Calculated properties

According to PBEsol on HSE06 bands+SOC, B3NP2 (Imm2) (-1.5% uniaxial strain along [010]) has a spherically averaged electron mobility μ_n (300 K) of 578.4 cm²/(V s), an electron mobility parallel to the applied stress at 300 K of 909.0 cm²/(V s), a μ_n (⊥ stress, avg., 300 K) of 413.1 cm²/(V s) and a μ_h along the stress axis at 300 K of 149.6 cm²/(V s).

According to r2SCAN+U, Ta₄Cu₂O₁₁ (C222₁, orthorhombic) has a BTE-calculated LTC along the a axis at 300 K using r2SCAN+U of 1.25 W/(m K), a b-axis κ_L at 300 K from the phonon BTE with r2SCAN+U of 1.35 W/(m K), a lattice thermal conductivity along the c axis at 300 K (BTE, r2SCAN+U) of 2.01 W/(m K), a lattice thermal conductivity along the most conductive direction at 300 K (BTE, r2SCAN+U) of 2.01 W/(m K), a MFP above which phonons contribute half of κ_L at 300 K from the Boltzmann transport equation with r²SCAN+U of 4.8 nm and an orientation-averaged κ_ph at 300 K with all elements monoisotopic (Boltzmann transport, r2SCAN with a Hubbard U correction) of 1.54 W/(m K).

According to r2SCAN with HSE06 band edges, a S vacancy in SnGa₄S₇ (Pc, monoclinic) (site 2a at 0.36 0.42 0.69, in the growth that favours it most) has a formation energy with the Fermi level at midgap of 1.11 eV.

At the HSE06 level, cubic TiSrO₃ (Pm3̄m, cubic) (+1.5% shear strain between [001] and [110]) shows a mean NN distance of 2.108 angstrom, a shortest Sr–neighbor distance in the first coordination shell of 2.742 angstrom and a maximum distance from Sr to its first-shell neighbors of 2.771 angstrom.

According to r2SCAN+rVV10, RbAgSn2Br6 (R3) has a calculated E_g (direct) of 2.28 eV and a calculated E_g^SOC of 1.99 eV.

At the r2SCAN with HSE06 band edges level, a native Sr interstitial in B1 SrO (in the growth that favours it most) (remark: further charges may be stable) shows an E_f(q = +1, E_F = E_VBM) of 3.59 eV and an E_f(q = 0, E_F = E_VBM) of 8.37 eV.

According to r2SCAN+U, Mo₆Fe₄Mg₃O₂₄ (P1̄, triclinic) has an effective electron mass along a direction 3° from [010] of 4.6 m0 and an electron effective mass along an axis tilted 7 degrees from [101̄] of 9.1 m0.

At the r²SCAN level, the Ca–AlN (0001̄) interface shows an interfacial energy of 1.24 J/m2.

According to PBEsol, CuAl2-type FeGe₂ (at 3 GPa) has a softest optical mode frequency at q = 0 (negative if unstable) of 148.8 cm^-1.

At the r²SCAN level, tetragonal CdP₂ (remark: signs depend on the cell's orientation) shows a piezoelectric matrix element e14 (stress-charge form) of 0.01 C/m².

At the r2SCAN with HSE06 band edges level, a La vacancy in ZnLa₂BaO₅ (I4/mcm, tetragonal) (in the growth that favours it most) (remark: further charges may be stable) shows an E_f(q = +1, E_F = E_VBM) of 3.61 eV, an E_f(q = 0, E_F = E_VBM) of 4.25 eV, an E_f(q = -2, E_F = E_VBM) of 5.91 eV and an E_f(q = -3, E_F = E_VBM) of 7.04 eV.

At the r²SCAN level, HfTiInC (P-3m1) shows an occupied In 5p band center relative to the Fermi level of -2.66 eV, a C 2p PDOS per atom integrated over occupied states of 3.3 and an occupied C 2p band center relative to the Fermi level of -3.51 eV.

According to r2SCAN+D3(BJ)-ATM, C22H32O4 (P-1) has an electron effective mass of 1.00 m0.

According to PBEsol, pyrite-type GeN₂ (Pa3̄, cubic) has an average volume per atom of 8.6 A^3/atom.

At the r²SCAN level, a neutral Ta vacancy in η-Ta₂N₃ (site 4c at 0.02 0.25 0.19, Ta-rich) (remark: Another defect let the crystal relax to a form that is 3 meV per atom lower, so the crystal may be unstable, though in a metal so small a gain may come from the sampling of k-points) shows a formation energy of 4.83 eV.

At the r2SCAN+rVV10 level, GaSr₄P₄ (P4₂/nmc, tetragonal) shows a maximum ρλ over the transport axes of 46.0 ×10⁻¹⁶ Ω m².

According to r²SCAN, Zn₂Ir₃Fe (Cmmm, orthorhombic) has an EFG tensor eigenvalue V_zz for Fe of 0.10 ×10²¹ V/m².

According to HSE06, interstitial Ca in Ca(SCN)2 (C2/c) (remark: further charges may be stable) has a (2+/0) level relative to the valence band maximum of 2.54 eV and a (2+/0) level's depth below the conduction band minimum of 2.06 eV.

According to HSE06, Li on Mg's site in Mg2B2O5 (P-1) (site 2i at 0.27 0.63 0.9) (remark: further charges may be stable) has a (0/-) level relative to the valence band maximum of 0.81 eV and a (0/-) level's depth below the conduction band minimum of 6.36 eV.

According to mBEEF, Fe₂MoTi₃ (P4/mmm, tetragonal) has a density of electronic states g(E) within roughly 0.4 eV on either side of the Fermi level of 0.626 states/eV per atom.

At the HSE06+SOC level, holes in half-Heusler AlLiGe shows a thermoelectric power (TEP) at 600 K with doping of 1e+18 per cubic centimetre of 185 uV/K, a thermoelectric power (TEP) at 600 K with doping of 1e+19 per cubic centimetre of 336 uV/K, a thermoelectric power (TEP) at 600 K with doping of 1e+20 per cubic centimetre of 175 uV/K and a thermoelectric power (TEP) at 600 K with doping of 1e+21 per cubic centimetre of 57 uV/K.

At the r2SCAN+rVV10 level, AlGaMgTe₂Se₂ (C2, monoclinic) (at 300 K) shows a third-order force as a percentage of the second-order force for classical thermal displacements of 18, a 100 × τ_4ph⁻¹/τ_total⁻¹ for heat-carrying modes of 8 and a percentage of lattice thermal conductivity from wave-like tunnelling of 1.

At the r²SCAN level, SrAgGa2Sn (Imm2) shows a lightness (L*) of 82, a CIELAB a* of -3, a CIE b* of 3 and a chroma (C*_ab) of 4.

At the HSE12s level, a (100)-oriented Ta₂Si surface (Pnma, orthorhombic) (16.8 Å film) shows an E_vac − E_F of 3.69 eV.